{"compound": "LaInBi2", "space_group": "P4/mmm", "method": "r²SCAN+rVV10", "imaginary part of the interband dielectric function at 0.5 eV": 99, "imaginary part of the interband dielectric function at 0.75 eV": 60, "imaginary part of the interband dielectric function at 1 eV": 38, "imaginary part of the interband dielectric function at 1.25 eV": 20, "imaginary part of the interband dielectric function at 1.5 eV": 13, "imaginary part of the interband dielectric function at 2 eV": 14}
{"compound": "amorphous Si30Ge29Se22S19", "method": "DFT (r2SCAN)", "remark": "a learned potential made the glass", "εs": 12.060}
{"compound": "TlMnVCl6", "space_group": "C2", "method": "r²SCAN+U+rVV10", "magnitude of the Mn spin magnetic moment with spin-orbit coupling [Bohr magnetons]": 4.48, "magnitude of the V spin magnetic moment with spin-orbit coupling [Bohr magnetons]": 1.77, "total spin magnetic moment with spin-orbit coupling [μB per formula unit]": 7.00}
{"compound": "Zn6STe5", "space_group": "P3m1", "method": "hybrid DFT (HSE06)", "optical absorption threshold at 10 per micron [eV]": 3.517, "optical reflectivity at a wavelength of 589 nm [%]": 22.89, "index of refraction n for 589 nm light": 2.833, "imaginary refractive index (589 nm)": 0.051, "index of refraction n for 193 nm light": 2.239, "imaginary refractive index (193 nm)": 2.566}
{"compound": "MgSeO3·2H2O", "space_group": "P21/c", "method": "DFT (r2SCAN)", "distance between the nearest hydrogen and oxygen atoms [Å]": 0.97, "distance between the nearest selenium and oxygen atoms [Å]": 1.69, "distance between the nearest magnesium and oxygen atoms [Å]": 2.02}
{"compound": "WSi2 on CdSe(0001)", "method": "DFT (r2SCAN)", "energy per unit interface area [J m-2]": 1.90}
{"compound": "Y2NiBC2", "space_group": "P4/nmm", "method": "DFT (r2SCAN)", "volume [Å3/atom]": 14}
{"compound": "Ba2NpS6", "space_group": "P4_2/nmc", "method": "r²SCAN+rVV10", "average net Bader charge per Ba atom [e]": 1.50, "average net Bader charge per Np atom [e]": 2.01, "average net Bader charge per S atom [e]": -0.84}
{"compound": "half-Heusler HfPtPb", "space_group": "F-43m", "method": "RPA@r²SCAN", "formation energy [eV atom⁻¹]": -0.7}
{"compound": "Rb2InBiBrCl5", "space_group": "P1", "method": "DFT (r2SCAN)", "volume [Å3/atom]": 36}
{"compound": "AgGa3Sn", "space_group": "P2_1/m", "method": "DFT (r2SCAN)", "bare intraband plasma frequency ħω_p [eV]": 6.48, "minimum unscreened ħω_p over polarizations [eV]": 5.60, "ħω of the lowest plasmon [eV]": 13.21, "localised surface plasmon Q factor (−ε1/ε2) for 633 nm light": 1.1, "solar absorptance of an opaque sample [%]": 21, "visible transmittance T_vis at a film thickness of 10 nm [%]": 15}
{"compound": "Ba3CdU2S9", "space_group": "P-3m1", "method": "r²SCAN+rVV10", "EFG tensor eigenvalue Vzz for Cd [×10²¹ V/m²]": -0.22, "electric field gradient asymmetry η at the cadmium nucleus": 0.00}